Computed values

According to PET-OMAD-S (machine-learned potential), KC2N2Br (space group C2/m) has a unit cell volume (12 atoms) of 302.4 Å³.

According to revPBE, Pb2SnTiO6 (lead tin titanium oxide) (space group P4/mmm) has a unit cell volume of 136.5 Å³ and a number of atoms in the cell of 10.

According to r²SCAN, PdSbSe (space group P2_13) has a unit cell volume (12 atoms) of 260.8 Å³ and a volume per atom of 21.73 Å³.

According to r²SCAN, ordered BeGe0.5Si0.5As2 (space group Fmm2) has a unit cell volume of 619.5 Å³, a number of atoms in the cell of 32 and a volume per atom of 19.36 Å³.

According to MACE-MPA-0 (machine-learned potential), CsCl-type CeTe has a unit cell volume (2 atoms) of 57.79 Å³.

At the r²SCAN level, ordered Rb0.5Li0.5HgF4 (space group P-1) shows a unit cell volume (12 atoms) of 195.2 Å³.

At the PET-OMat-S (machine-learned potential) level, TaNbAu2 intermetallic (space group P4/mmm) shows a unit cell volume of 70.61 Å³ and a number of formula units Z of 1.

At the PET-OMat-S (machine-learned potential) level, TaMoRh8 intermetallic (space group Cmmm) shows a unit cell volume (Z = 2) of 292.2 Å³ and a volume per atom of 14.61 Å³.

At the r²SCAN level, ThSiN3 (space group P2_1/c) shows a unit cell volume (20 atoms) of 244.4 Å³ and a volume per atom of 12.22 Å³.

At the MACE-MPA-0 (machine-learned potential) level, fct PtCo shows a unit cell volume (Z = 1) of 27.05 Å³.

At the r2SCAN+rVV10 level, RbMn4As3 (space group P4/mmm) shows a unit cell volume of 177.6 Å³ and a number of formula units Z of 1.

At the r2SCAN+SOC level, HfGe (hafnium germanide) (space group Cmcm) shows a unit cell volume (Z = 4) of 144.6 Å³.

According to HSE06, SrMg2P2O8 (space group P-3) has a unit cell volume (Z = 1) of 186.9 Å³ and a volume per atom of 14.38 Å³.

According to PBE, K2TlCrF6 (space group Fm-3m) has a unit cell volume (Z = 4) of 750.3 Å³.

According to optPBE-vdW, Al2Cu2Se3S (space group Pm) has a unit cell volume of 209.7 Å³ and a number of formula units Z of 1.

According to MACE-MPA-0 (machine-learned potential), ScAlAs2 (scandium aluminum arsenide) (space group I4_1/amd) has a unit cell volume of 317.0 Å³ and a number of atoms in the cell of 16.

According to LDA+U, Ti3SnO8 (space group Immm) has a unit cell volume of 259.8 Å³ and a number of formula units Z of 2.

According to PBEsol, BaAg2AuZn intermetallic (space group I4mm) has a unit cell volume (10 atoms) of 225.0 Å³.

At the CHGNet 0.3.0 (machine-learned potential) level, Li2AuGa (space group F-43m) shows a unit cell volume (16 atoms) of 244.0 Å³.

According to r²SCAN, GaScTeO6 (space group P312) has a unit cell volume (Z = 1) of 100.6 Å³.

According to r²SCAN, Rb2WClI4Br (space group I4mm) has a unit cell volume of 684.5 Å³, a number of formula units Z of 2 and a volume per atom of 38.03 Å³.

At the r2SCAN+rVV10 level, Sn6GaCd6Ag14GdTe14Se14 (space group P1) shows a unit cell volume of 1679 Å³ and a number of formula units Z of 1.

According to PBE, ferroelectric TaLiO3 has a unit cell volume (hexagonal axes) of 327.6 Å³, a number of atoms in the cell of 30 and a volume per atom of 10.92 Å³.

According to r2SCAN+rVV10, Mg2Cu intermetallic (space group Pnma) has a unit cell volume (Z = 4) of 207.6 Å³.

At the r2SCAN+rVV10 level, Mg2ZrN2 (space group P-3m1) shows a unit cell volume (5 atoms) of 67.85 Å³ and a volume per atom of 13.57 Å³.

At the SCAN level, B2O3-II shows a unit cell volume (Z = 4) of 148.7 Å³ and a volume per atom of 7.434 Å³.

At the PBEsol level, Ag4I3Cl (space group Pm-3m) shows a unit cell volume of 202.6 Å³ and a number of formula units Z of 1.

According to r²SCAN, MoGe2 (molybdenum germanide) (space group Fddd) has a unit cell volume of 1082 Å³, a number of atoms in the cell of 72 and a volume per atom of 15.03 Å³.

At the PBEsol level, In7As2P5 (space group R3m) shows a unit cell volume (hexagonal axes) of 1099 Å³, a number of atoms in the cell of 42 and a volume per atom of 26.17 Å³.

According to PBEsol, LiTi2Se4 (lithium titanium selenide) (space group Fd-3m) has a unit cell volume (Z = 8) of 1167 Å³.

At the r²SCAN level, AlNbC2 (aluminum niobium carbide) (space group P-6m2) shows a unit cell volume of 42.96 Å³, a number of formula units Z of 1 and a volume per atom of 10.74 Å³.

At the PBEsol level, CuNbO3 (copper niobium oxide) (space group R-3c) shows a unit cell volume (hexagonal axes) of 327.3 Å³, a number of atoms in the cell of 30 and a volume per atom of 10.91 Å³.